{"formula": "C16H12Cl3NO3", "sg": "P-1", "xc": "hybrid DFT (HSE06)", "calculated energy gap [eV]": 3.79}
{"formula": "BiTeSe", "sg": "C2/m", "case": "at 300 kelvin", "xc": "r²SCAN+rVV10", "phonon frequency at which cumulative κ_lat reaches 50% of the total [cm-1]": 25, "phonon frequency at which cumulative κ_lat reaches 90% of the total [cm-1]": 61}
{"formula": "HgV2Cl4", "sg": "C2/m", "xc": "r²SCAN+U+rVV10", "V–Cl nearest-neighbor distance [angstrom]": 2.49, "smallest mercury–mercury separation d_min [angstrom]": 3.54}
{"formula": "Bi2CoSbO8", "sg": "Cmmm", "xc": "r²SCAN+U", "⟨q_Bader⟩(Bi) [e]": 2.45, "⟨q_Bader⟩(Co) [e]": 1.49, "⟨q_Bader⟩(Sb) [e]": 3.03, "⟨q_Bader⟩(O) [e]": -1.18}
{"formula": "CsCoBr3", "sg": "C2/m", "xc": "r²SCAN+U+rVV10", "calculated minimum direct band gap [eV]": 2.95}
{"formula": "Nb2Pd", "sg": "P4/nmm", "xc": "r²SCAN+rVV10", "density of electronic states g(E) within roughly 0.2 eV on either side of the Fermi level [states/eV per atom]": 0.797}
{"formula": "ordered Mg0.5Cd0.5Te", "sg": "R3m", "case": "Cd vacancy (V_Cd)", "xc": "r²SCAN+rVV10 with HSE06 band edges", "remark": "further charges may be stable", "number of unpaired spins in charge state +2": 0.00, "number of unpaired spins in charge state -1": 1, "number of unpaired spins in charge state -2": 0.00}
{"formula": "Ce2Cu2Zn", "sg": "C2/m", "xc": "DFT (r2SCAN)", "calculated energy gap [eV]": 0.00}
{"formula": "Ba2Si3O8", "sg": "P21", "case": "interstitial H, in the growth that favours it most", "xc": "r²SCAN with HSE06 band edges", "defect formation energy of the +1 charge state for EF at the valence band edge [eV]": -2.20, "defect formation energy of the -1 charge state for EF at the valence band edge [eV]": 6.17}
{"formula": "Nd5As2O10Cl", "sg": "C2/m", "xc": "DFT (r2SCAN)", "46 component of the elastic stiffness tensor in Voigt notation [GPa]": 8.2}
{"formula": "Cd5ZnS4Se2", "sg": "Cm", "xc": "DFT (LDA)", "directional harmonic mean hole mass ⟨1/mh*⟩⁻¹ [mₑ]": 0.221}
{"formula": "Ba3SiS4O", "sg": "R3m", "xc": "DFT (PBEsol)", "calculated minimum direct band gap [eV]": 2.763}
{"formula": "RbSbS2", "sg": "P-1", "case": "hole carriers", "xc": "r²SCAN+SOC", "absolute Seebeck coefficient S(T = 900 K) at doping level N = 1e+18 cm⁻³ [μV/K]": 809, "absolute Seebeck coefficient S(T = 900 K) at doping level N = 1e+19 cm⁻³ [μV/K]": 611, "absolute Seebeck coefficient S(T = 900 K) at doping level N = 1e+20 cm⁻³ [μV/K]": 413, "absolute Seebeck coefficient S(T = 900 K) at doping level N = 1e+21 cm⁻³ [μV/K]": 217}
{"formula": "GdCoRu", "sg": "Imma", "xc": "DFT (r2SCAN)", "density [g/cm3]": 10.36, "E_hull (compound itself excluded from the hull) [meV/atom]": -19, "cohesive energy Ec [eV/atom]": 5.22, "density of states at the Fermi level [per eV per atom]": 0.92}
{"formula": "AlF3(10-14) with a ZrN(100) overlayer", "xc": "r²SCAN+rVV10 with HSE06 band edges", "remark": "this method failed a lab check: a barrier's change between two metals on one substrate", "n-SBH [eV]": 2.29, "p-SBH [eV]": 8.45}
{"formula": "CaWON2", "sg": "P1", "case": "n-type carriers", "xc": "HSE06+SOC", "maximum power factor per unit relaxation time (PF/τ) at 300 K [×10¹⁰ W/(m K² s)]": 9.3, "maximum power factor per unit relaxation time (PF/τ) at 600 K [×10¹⁰ W/(m K² s)]": 22, "maximum power factor per unit relaxation time (PF/τ) at 900 K [×10¹⁰ W/(m K² s)]": 32}
{"formula": "C14H24Cl12MnN8Nb6", "sg": "Fm-3m", "xc": "r²SCAN+rVV10 and HSE06", "highest polar longitudinal optical phonon frequency [cm-1]": 3172}
{"formula": "ScW2Mo8", "sg": "C2/m", "xc": "DFT (r2SCAN)", "44 component of the elastic stiffness tensor in Voigt notation [GPa]": 92.0, "55 component of the elastic stiffness tensor in Voigt notation [GPa]": 103, "66 component of the elastic stiffness tensor in Voigt notation [GPa]": 95.6, "15 component of the elastic stiffness tensor in Voigt notation [GPa]": -16.8, "25 component of the elastic stiffness tensor in Voigt notation [GPa]": -2.4, "35 component of the elastic stiffness tensor in Voigt notation [GPa]": 15.0}
{"formula": "PdAl", "sg": "P213", "case": "Au on the Pd site (Au_Pd), 1 in every 16 substituted", "xc": "DFT (r2SCAN)", "unit-cell edge length a [angstrom]": 4.875, "mean distance between the dopant and its 13 nearest neighbours [angstrom]": 2.818, "ΔV_atom/V_atom [%]": 0.617}
{"formula": "GST (Ge2Sb2Te5)", "sg": "Cm", "xc": "HSE06+SOC", "intrinsic Seebeck coefficient at 300 K [μV/K]": -24, "intrinsic Seebeck coefficient at 600 K [μV/K]": -36, "intrinsic Seebeck coefficient at 900 K [μV/K]": -41}
{"formula": "CsCl-type thallium(I) iodide", "xc": "r²SCAN+SOC", "remark": "The undoped crystal's own electrons and holes change the coefficient by 10 μV/K or more up to 10¹⁸ per cm³ at 900 K, and the second set's often at heavier doping and lower temperature too. Those values hang on the gap, and on giving electrons and holes the same relaxation time. r2SCAN usually makes a gap too narrow. HSE06 gives these bands a gap of 1.26 eV", "undoped Seebeck coefficient α at 600 K (scattering rate ∝ DOS) [μV/K]": -840, "undoped Seebeck coefficient α at 900 K (scattering rate ∝ DOS) [μV/K]": -551}
{"formula": "PdSnSe3", "sg": "C2/m", "case": "neutral Sn vacancy (V_Sn), calculated in a cell of 30 atoms", "xc": "r²SCAN+rVV10", "remark": "doubtful", "calculated max. energy gap near EF [eV]": 0.407, "calculated gap between the highest occupied and lowest unoccupied levels [eV]": 0.110}
{"formula": "TaW", "sg": "Fd-3m", "xc": "DFT (r2SCAN)", "mean atoms-in-molecules (AIM) basin volume for Ta [Å^3]": 15.3, "mean atoms-in-molecules (AIM) basin volume for W [Å^3]": 18.2}
{"formula": "non-crystalline Al-La-O (cation ratio Al:La = 66:34)", "xc": "r²SCAN+rVV10", "remark": "a learned potential made the glass; this method failed its lab check; its conductivities tend to be low", "thermal conductivity (Allen-Feldman, 300 K) [W/(m K)]": 0.908, "thermal diffusivity α at 300 K [mm²/s]": 0.401}